Computed values

Q: What does r2SCAN meta-GGA give for rhombohedral Hf2MoAl3 (R-3m)?
A: The real dielectric function ε_1(633 nm) is -0.26 and the imaginary part of the dielectric constant at a wavelength of 633 nm is 19.

Task: estimate the r²SCAN+U result for NaWO3 (Pm-3m).
Answer: real dielectric function ε_1(633 nm) -4.1 and imaginary part of the dielectric constant at a wavelength of 633 nm 1.6

Q: What does r²SCAN+rVV10 give for rhombohedral Ac2RhCl (R-3m)?
A: The real dielectric function ε_1(633 nm) is 3.1 and the imaginary part of the dielectric constant at a wavelength of 633 nm is 7.6.

Q: What does r2SCAN meta-GGA give for orthorhombic CaLa2Pt (Cmcm)?
A: The real dielectric function ε_1(633 nm) is -7.5 and the imaginary part of the dielectric constant at a wavelength of 633 nm is 15.